DFT results

When zinc replacing aluminum in cubic Ni3CuAl4 (Im-3m) (1 in every 16 substituted) is calculated with HISS, the density of states within about 0.4 eV of the Fermi level is 0.245 states/eV per atom. When monoclinic In4AlAs2NSb2 (Cm) is calculated with GAM, the density of states within about 0.4 eV of the Fermi level is 0.102 states/eV per atom. When sulfur replacing oxygen in tetragonal Sr2Ti2AsSbOF2 (I4mm) (1 in every 4 substituted) is calculated with HSE06 hybrid DFT (remark: doubtful: the cell isn't fully relaxed), the density of states within about 0.4 eV of the Fermi level is 0.107 states/eV per atom. We ran optB88-vdW on triclinic CoAu2Sn4 (P-1) and found that its density of states within about 0.4 eV of the Fermi level is 0.522 states/eV per atom. We ran HSE06 hybrid DFT on a neutral palladium vacancy (site 2 of 4) in monoclinic Pd7In3 (C2/m) (simulation box of 30 atoms) and found that its density of states within about 0.4 eV of the Fermi level is 0.243 states/eV per atom. When silver replacing rhodium in tetragonal RhAl5 (I4/mcm) (x_Ag = 25%) is calculated with MS-B86bl, the density of states within about 0.4 eV of the Fermi level is 0.291 states/eV per atom. When silver replacing gold in tetragonal BaYAu2 (P4/mmm) (1 in every 16 substituted) is calculated with optB88-vdW, the density of states within about 0.4 eV of the Fermi level is 0.742 states/eV per atom. When Nb2AsP (Cm) (-1.5% uniaxial strain along [001]) is calculated with AM05, the density of states within about 0.4 eV of the Fermi level is 0.288 states/eV per atom. When orthorhombic Ag10PtAu (Fmmm) is calculated with HSEsol, the density of states within about 0.4 eV of the Fermi level is 0.228 states/eV per atom. We ran TM on W substituting for Cr in CrPtPdNi (F222) (1 in 8) and found that its density of states within about 0.4 eV of the Fermi level is 0.963 states/eV per atom, its spin polarisation near the Fermi level is 10.36 %, its net spin moment of the cell is 1.498 μB and its largest spin moment on one atom is 2.673 μB. When Ta4NbV2 (Cmmm) is calculated with TPSS, the density of states within about 0.4 eV of the Fermi level is 0.991 states/eV per atom. When cubic Hf4GaS8 (F-43m) is calculated with LAK, the density of states within about 0.4 eV of the Fermi level is 0.393 states/eV per atom. We ran HSE06 hybrid DFT on CoCuPt2NiAl5 (Amm2) and found that its density of states within about 0.4 eV of the Fermi level is 0.222 states/eV per atom, its spin polarisation near the Fermi level is -3.52 % and its largest spin moment on one atom is 1.537 μB. We ran SG4 on Sc4Rh8Zn2InGe (C2/m) and found that its density of states within about 0.4 eV of the Fermi level is 0.273 states/eV per atom. When monoclinic Sn2CdTe3 (C2/c) (fixed Sn2GeTe3 cell) is calculated with vdW-DF-cx, the density of states within about 0.4 eV of the Fermi level is 0.186 states/eV per atom. We ran WC on tetragonal Hf2Zr2C (P4/mmm) (superlattice with 1/1 periodicity) and found that its density of states within about 0.4 eV of the Fermi level is 1.102 states/eV per atom. We ran DFT-LDA on selenium replacing sulfur (site 1 of 4) in triclinic WSnS2Te2 (P1) (1 in every 8 substituted) and found that its density of states within about 0.4 eV of the Fermi level is 0.382 states/eV per atom. When trigonal Li14MnCuO9 (P3) is calculated with GGA-PBEsol, the density of states within about 0.4 eV of the Fermi level is 0.398 states/eV per atom, the spin polarisation near the Fermi level is 54.66 % and the largest spin moment on one atom is 3.262 μB. We ran GGA-PBEsol on molybdenum replacing iron (next to 8 Fe) in D03 triiron silicide (1 in every 24 substituted) and found that its density of states within about 0.4 eV of the Fermi level is 0.839 states/eV per atom, its spin polarisation near the Fermi level is 30.36 %, its net spin moment of the cell is 30.97 μB and its largest spin moment on one atom is 2.538 μB. We ran HSE12 on a neutral germanium vacancy in trigonal GaGeSb (P-3m1) (simulation box of 24 atoms) and found that its density of states within about 0.4 eV of the Fermi level is 0.164 states/eV per atom. We ran HISS on zinc replacing copper in orthorhombic copper germanium selenide (Imm2) (x_Zn = 25%) and found that its density of states within about 0.4 eV of the Fermi level is 0.078 states/eV per atom. We ran TASK on La6Sn3O2 (I4/mmm) and found that its density of states within about 0.4 eV of the Fermi level is 0.397 states/eV per atom. When monoclinic Ba3Sr3Ir3Al2Ga (Cm) (uniaxially strained by +1.6% along [010]) is calculated with HSE06 hybrid DFT, the density of states within about 0.4 eV of the Fermi level is 0.660 states/eV per atom, the energy relative to the unstrained cell is 1.244 meV/atom and the uniaxial stress, positive in tension is 0.655 GPa. We ran AM05 on titanium replacing vanadium in cubic VW (Pm-3m) (1 in every 16 substituted) and found that its density of states within about 0.4 eV of the Fermi level is 0.957 states/eV per atom.